crystal	symmetry	method	volume of the conventional unit cell [Å³]	number of atoms in the cell	volume per atom [Å³]
Ti2F13	P-1	r²SCAN+rVV10	207.4	15	13.83